DFT results

BaMnSn2Se4 in Cmcm | r2SCAN+rVV10 | field gradient Vzz (Ba) 2.98 ×10²¹ V/m² | field gradient's asymmetry (Ba) 0.91 | quadrupole coupling size (Ba) 17.0 MHz | highest NQR line (Ba) 9.59 MHz | field gradient Vzz (Mn) 0.53 ×10²¹ V/m² | field gradient's asymmetry (Mn) 0.36
antiferroelectric KCN, shear strain of +4.5% between the [001] and [100] directions | r2SCAN+D3(BJ) | energy relative to the unstrained cell 0.531 meV/atom | shear stress 0.194 GPa
amorphous GaGeAsSe (atomic ratio Ga:Ge:As:Se = 12:11:28:49) | r2SCAN+rVV10 (remark: a learned potential made the glass; its conductivities tend to be high) | Cahill-Pohl minimum thermal conductivity at 300 K 0.34 W/(m K) | Cahill-Pohl minimum thermal conductivity at high temperature 0.35 W/(m K) | longitudinal speed of sound 2.71 km/s | transverse speed of sound 1.50 km/s
orthorhombic Sn3Si2C3 in Fmm2 | TM | volume 17.0 Å³/atom